Calculated properties

formula & space group & method & result \\
\hline
LiTiRhPb & F-43m & AM05 & volume of the unit cell (16 atoms) 251.7 Å³; volume per atom 15.73 Å³ \\
YCu$_{3}$BeS$_{4}$ & Pc & PBE & unit cell volume (18 atoms) 317.3 Å³; volume per atom 17.63 Å³ \\
Zr2TiN3 & P-3m1 & r²SCAN & cell volume V (Z = 1) 67.30 Å³; volume per atom 11.22 Å³ \\
La2Cu3CdSn4 & P-4m2 & PET-MAD-S 1.6 (machine-learned potential) & cell volume (Z = 1) 225.3 Å³ \\
LaIrAs & I4$_{1}$md & r²SCAN & volume of the conventional unit cell (12 atoms) 265.9 Å³ \\
thortveitite-type In2Ge2O7 & C2/m & PBEsol & volume of the unit cell (22 atoms) 284.9 Å³ \\
BaPtHgGa$_{2}$ & I$\bar{4}$m2 & BLYP & unit cell volume 257.0 Å³; number of atoms in the cell 10 \\
TlInCl$_{2}$F$_{4}$ & C2/m & PBEsol & cell volume (16 atoms) 293.0 Å³ \\